Simulation summary

When Cs2CeI3Br3 in P1 is calculated with GGA-PBEsol, the unit cell volume (9 atoms) is 369.7 Å³.

When dolomite-type CdMgC2O6 in R-3 is calculated with PBE+D3, the unit cell volume (hexagonal axes) is 323.0 Å³, the number of formula units Z is 3 and the volume per atom is 10.77 Å³.

When TaMoW2 in Fm-3m is calculated with rMS-RPBEl, the unit cell volume (Z = 4) is 258.4 Å³.

When La3GeS2 in P-3m1 is calculated with r2SCAN+D3(BJ)-ATM+SOC, the unit cell volume is 163.6 Å³ and the number of atoms in the cell is 6.

When monoclinic Na3AlF6 is calculated with LDA, the unit cell volume is 218.8 Å³ and the number of atoms in the cell is 20.

We ran GGA-PBEsol on Mg4Pd2GaAl in P-62m and found that its unit cell volume is 425.7 Å³ and its number of atoms in the cell is 24.

We ran PET-OMat-S (machine-learned potential) on BaF2 in P4/nmm and found that its unit cell volume is 114.6 Å³, its number of formula units Z is 2 and its volume per atom is 19.10 Å³.

We ran LDA on TiNb2Si6 in C222 and found that its unit cell volume (18 atoms) is 253.4 Å³ and its volume per atom is 14.08 Å³.

We ran GGA-PBE on MoW in Cmm2 and found that its unit cell volume (12 atoms) is 192.2 Å³.

We ran r²SCAN on HfWRuC in P-6m2 and found that its unit cell volume is 110.3 Å³, its number of formula units Z is 2 and its volume per atom is 13.78 Å³.

We ran PBEsol+D3(BJ) on AuAlAsBr in R3m and found that its unit cell volume (hexagonal axes, Z = 3) is 293.6 Å³.

We ran r2SCAN+rVV10 on PbZn31Te32 in P-43m and found that its unit cell volume (64 atoms) is 1830 Å³ and its volume per atom is 28.60 Å³.

When In2BN3 in P3m1 is calculated with r²SCAN, the unit cell volume is 149.2 Å³ and the number of atoms in the cell is 12.

When Nb2Si2C3 in I4/mmm is calculated with SevenNet-0 (machine-learned potential), the unit cell volume (Z = 2) is 162.8 Å³.

We ran GGA-PBE on CaLaGaO4 in I4mm and found that its unit cell volume is 182.8 Å³ and its number of formula units Z is 2.

When IrSn2 in Fm-3m is calculated with PBE+rVV10L, the unit cell volume is 262.1 Å³ and the number of formula units Z is 4.